DFT results

compound, symmetry, system, theory, result
AlTaCN, P3m1, -, DFT (PBEsol), lowest optical phonon frequency at Γ (imaginary shown as negative) 148.4 cm-1
CaCP2, R-3m, -, PET-OMat-S (machine-learned potential), lowest optical phonon frequency at Γ (imaginary shown as negative) 125.2 cm-1
delafossite CuGaO2, -, at 5 GPa, PET-OMAD-S (machine-learned potential), "lowest optical phonon frequency at Γ (imaginary shown as negative) 119.0 cm-1; κl,avg (300 K) 18.04 W/m-K; κph(300 K) perpendicular to the c axis 15.60 W/m-K; c-axis phonon thermal conductivity κph at room temperature 22.92 W/m-K; average lattice thermal conductivity of the isotopically pure crystal at room temperature 18.32 W/m-K"
Ti2Pt2GeSi, P-4m2, +4.5% shear strain between [001] and [110], DFT (PBEsol), "lowest optical phonon frequency at Γ (imaginary shown as negative) 111.6 cm-1; κl,avg (300 K) 23.96 W/m-K; κph(300 K) perpendicular to the c axis 24.25 W/m-K; c-axis phonon thermal conductivity κph at room temperature 23.36 W/m-K; average lattice thermal conductivity of the isotopically pure crystal at room temperature 24.60 W/m-K"
ε-TiH2, I4/mmm, +2.25% shear strain between [001] and [110], r2SCAN meta-GGA, lowest optical phonon frequency at Γ (imaginary shown as negative) 1076 cm-1; electron-phonon interaction constant lambda 0.231; electron mean free path (EMFP) at room temperature 8.448 nm
MoV2, Fd-3m, -, r2SCAN meta-GGA, lowest optical phonon frequency at Γ (imaginary shown as negative) 187.2 cm-1; electron-phonon interaction constant lambda 0.371; electron mean free path (EMFP) at room temperature 7.394 nm
NaLi2Sb, Fm-3m, at 7.5 GPa, DFT (PBEsol), "lowest optical phonon frequency at Γ (imaginary shown as negative) 189.5 cm-1; κl,avg (300 K) 8.657 W/m-K; average lattice thermal conductivity of the isotopically pure crystal at room temperature 9.109 W/m-K"
Hf2CuAl, P4/mmm, -, PET-OMat-S (machine-learned potential), lowest optical phonon frequency at Γ (imaginary shown as negative) 85.43 cm-1
anatase TiO2, I41/amd, -, DFT-LDA, lowest optical phonon frequency at Γ (imaginary shown as negative) 156.1 cm-1
Li3Sb, Fm-3m, -0.8% biaxial strain in the (001) plane, DFT (PBEsol), lowest optical phonon frequency at Γ (imaginary shown as negative) 174.0 cm-1
BaAlGa, P-6m2, -, r2SCAN meta-GGA, lowest optical phonon frequency at Γ (imaginary shown as negative) 86.84 cm-1; phonon resistivity ρph perpendicular to c at room temperature 57.15 μΩ·cm; phonon-induced electrical resistivity in the c direction at room temperature 199.5 μΩ·cm; electron-phonon interaction constant lambda 0.451; electron mean free path (EMFP) at room temperature 4.424 nm
antifluorite Rb2S, -, at 2 GPa, DFT-LDA, lowest optical phonon frequency at Γ (imaginary shown as negative) 96.46 cm-1; direction-averaged optical dielectric constant 3.460; directionally averaged long-wavelength refractive index 1.860; double refraction (ne − no) 0.000